[PBEsol] marcasite-type RuN2: cell volume (6 atoms) = 52.74 Å³
[PBEsol] Ag2 Cu1 In2 Ni1 (P3m1): unit cell volume = 96.36 Å³, number of atoms in the cell = 6
[MACE-MPA-0 (machine-learned potential)] Co8 Nb2 Ni1 Ta1 (Pmm2): unit cell volume = 146.3 Å³, number of formula units Z = 1
[r2SCAN] ordered Hf0.75Zr0.25N (P4/mmm): unit cell volume = 93.63 Å³, number of atoms in the cell = 8, volume per atom = 11.70 Å³
[LDA] Ni1 Pd2 Pt2 (Cm): volume of the conventional unit cell = 136.7 Å³, number of formula units Z = 2
[PBEsol] Mg1 Se3 Zn2 (P-3m1): volume of the conventional unit cell (Z = 1) = 114.0 Å³
[PBEsol] Cd1 Pb2 Se6 Sn3 (C2/m): conventional cell volume (Z = 2) = 635.6 Å³, volume per atom = 26.49 Å³
[PBE] LaFeO3 (Pm-3m): volume of the conventional unit cell (5 atoms) = 57.77 Å³, volume per atom = 11.55 Å³